First-principles data

SnTiZrO6 [P42nm] by r2SCAN -> B/G 2.11, vl 7.99 km s⁻¹, shear sound velocity 4.31 km s⁻¹, average sound speed v_avg 4.81 km s⁻¹, Debye temperature θD 629 K, minimum lattice thermal conductivity 1.8 W/mK